Computed values

At the r²SCAN with HSE06 band edges level, the hydrogen interstitial in ordered Ga0.25Al0.75N (P-43m) (Δμ at the growth limit of lowest defect ΔH_f) shows a formation energy with Fermi level in mid gap of 1.98 eV.

At the r²SCAN with HSE06 band edges level, a cobalt dopant on a strontium site in cubic perovskite strontium metasilicate (Δμ at the growth limit of lowest defect ΔH_f) (remark: further charges may be stable) shows a formation energy with Fermi level in mid gap of 1.91 eV.

According to r²SCAN with HSE06 band edges, interstitial H in Mg2Mo3O8 (P63mc) (in the growth that favours it most) (remark: further charges may be stable) has a formation energy with Fermi level in mid gap of 0.06 eV.

At the r²SCAN with HSE06 band edges level, a promethium dopant on a magnesium site in triclinic dimagnesium diborate (2i site, fractional coordinates 0.23, 0.21, 0.35, growth regime where this defect forms most readily) shows a formation energy with Fermi level in mid gap of 0.82 eV.

According to r²SCAN+rVV10 with HSE06 band edges, S on O's site in C9H5CrNO4 (P21/c) (site 4e at 0.45 0.62 0.05, in equilibrium with the phases into which the crystal would decompose) (remark: further charges may be stable; Its formation energy is below zero at every Fermi level, so either the crystal takes up this defect in bulk, or a competing phase that would limit it isn't listed) has a formation energy with Fermi level in mid gap of -0.33 eV.

At the r²SCAN with HSE06 band edges level, interstitial copper in chalcopyrite copper aluminum selenide (Δμ at the growth limit of lowest defect ΔH_f) shows a formation energy with Fermi level in mid gap of 1.65 eV.

According to r²SCAN with HSE06 band edges, an aluminum dopant on a silicon site in La3AgSiSe7 (P6_3) (Δμ at the growth limit of lowest defect ΔH_f) (remark: further charges may be stable) has a formation energy with Fermi level in mid gap of -0.36 eV.

At the r²SCAN+rVV10 with HSE06 band edges level, H vacancy in C20H44Li2N4 (P-1) (site 2i at 0.46 0.12 0.08, in equilibrium with the phases into which the crystal would decompose) (remark: further charges may be stable) shows a formation energy with Fermi level in mid gap of 1.54 eV.

According to r²SCAN with HSE06 band edges, Sn on Bi's site in Bi3In5S12 (C2/m) (site 4i at 0.45 0 0.29, in the growth that favours it most) has a formation energy with Fermi level in mid gap of 0.37 eV.

At the r²SCAN+rVV10 with HSE06 band edges level, an arsenic vacancy in CaAl2Si2-type BaMg2As2 (Δμ at the growth limit of lowest defect ΔH_f) (remark: further charges may be stable) shows a formation energy with Fermi level in mid gap of 0.84 eV.

According to r²SCAN with HSE06 band edges, a sulfur vacancy in AgAlSeS (Cc) (Δμ at the growth limit of lowest defect ΔH_f) has a formation energy with Fermi level in mid gap of 2.00 eV.

At the r²SCAN with HSE06 band edges level, a chlorine dopant on an oxygen site in Y3InO6 (R-3) (18f site at (0.03, 0.21, 0.4), most favorable growth conditions for the defect) shows a formation energy with Fermi level in mid gap of 1.13 eV.

According to r²SCAN with HSE06 band edges, interstitial H in SrSeO3 (P21/m) (in the growth that favours it most) has a formation energy with Fermi level in mid gap of 1.42 eV.

According to r²SCAN+rVV10 with HSE06 band edges, antisite antimony on the selenium sublattice in CdGaSbSe (R3m) (Δμ at the growth limit of lowest defect ΔH_f) has a formation energy with Fermi level in mid gap of 0.40 eV.

At the r²SCAN with HSE06 band edges level, an aluminum dopant on a silicon site in calcium magnesium disilicate diopside (Δμ at the growth limit of lowest defect ΔH_f) shows a formation energy with Fermi level in mid gap of -0.03 eV.

At the r²SCAN with HSE06 band edges level, interstitial H in Sr2ZnS3 (Pnma) (in the growth that favours it most) shows a formation energy with Fermi level in mid gap of 1.65 eV.

At the r²SCAN with HSE06 band edges level, interstitial oxygen in C2A (Ca2Al2O5) (Fmmm) (Δμ at the growth limit of lowest defect ΔH_f) (remark: further charges may be stable) shows a formation energy with Fermi level in mid gap of 1.44 eV.

At the r²SCAN+rVV10 with HSE06 band edges level, a nitrogen dopant on a sulfur site in orthorhombic bismuth sulphide (4c site (0.21, 0.25, 0.31), most favorable growth conditions for this defect) shows a formation energy with Fermi level in mid gap of 2.90 eV.

According to r²SCAN with HSE06 band edges, a hafnium dopant on a gallium site in zinc blende gallium monoarsenide (F-43m) (Δμ at the growth limit of lowest defect ΔH_f) has a formation energy with Fermi level in mid gap of 2.00 eV.

At the r²SCAN+rVV10 with HSE06 band edges level, interstitial tellurium in 3R-molybdenum(IV) telluride (Δμ at the growth limit of lowest defect ΔH_f) (remark: further charges may be stable) shows a formation energy with Fermi level in mid gap of 3.77 eV.

At the r²SCAN with HSE06 band edges level, interstitial N in YSc5N6 (C2/m) (in the growth that favours it most) (remark: further charges may be stable) shows a formation energy with Fermi level in mid gap of 4.11 eV.

At the r²SCAN with HSE06 band edges level, a zinc dopant on a magnesium site in rock salt magnesium monosulfide (Δμ at the growth limit of lowest defect ΔH_f) shows a formation energy with Fermi level in mid gap of 0.75 eV.

According to r²SCAN+rVV10 with HSE06 band edges, a lithium dopant on a magnesium site in ordered Mg0.5Cd0.5Te0.5Se0.5 (R3m) (Δμ at the growth limit of lowest defect ΔH_f) has a formation energy with Fermi level in mid gap of -0.26 eV.

At the r²SCAN with HSE06 band edges level, a samarium dopant on a magnesium site in Mg2Al4Si5O18 (Cccm) (Δμ at the growth limit of lowest defect ΔH_f) shows a formation energy with Fermi level in mid gap of 0.72 eV.